Calculated properties

Compound; Space group; Theory; Remark; Result
tetragonal Nb₅S₂; #139; r2SCAN+rVV10; -; magnetic moment per formula unit 0.00 μB
trigonal Sc₆Zr₁₄CdB₃₈Bi; #156; r2SCAN meta-GGA; -; total spin moment 0.00 μB/formula unit
trigonal SnGeSb₂Te₂; #156; r2SCAN+rVV10; -; magnetic moment per formula unit 0.00 μB
orthorhombic ThMn₂B₂; #70; r2SCAN meta-GGA; -; total magnetic moment 0.00 μB per formula unit
MgTi3C2; P63/mmc; r2SCAN meta-GGA; -; magnetic moment 0.00 μB/formula unit
MnZnGeO4; Pnma; PBE+U; -; net moment m per formula unit 0.00 μB
rhombohedral LuNdO₂; #166; HSE06 hybrid DFT; another spin order may be lower; magnetic moment per formula unit 3.46 μB
rhombohedral Sc₂Ti₃Ir; #166; LDA (VWN); another spin order may be lower; total magnetic moment 1.45 μB per formula unit
MgB4; Pnma; DFT-LDA; -; magnetic moment 0.00 μB/formula unit
hexagonal PtCoAl; #194; r2SCAN meta-GGA; another spin order may be lower; total magnetic moment 1.24 μB per formula unit
smithsonite (zinc carbonate); #167; r2SCAN+rVV10; -; magnetic moment per formula unit 0.00 μB
orthorhombic V₅B₆; #65; DFT (PBEsol); -; net magnetic moment 0.00 μB/formula unit
Nb5Cr4Fe; P4/mmm; DFT (PBEsol); -; total magnetic moment 0.39 μB/formula unit
monoclinic Ba₂MnP₂O₈; #12; DFT (PBEsol); another spin order may be lower; total spin moment 5.00 μB/formula unit
orthorhombic Ti₂TaB₄; #25; r2SCAN meta-GGA; -; magnetic moment per formula unit 0.00 μB
monoclinic CuTiNbO₅; #4; HSE06 hybrid DFT; -; net moment 0.00 μB/formula unit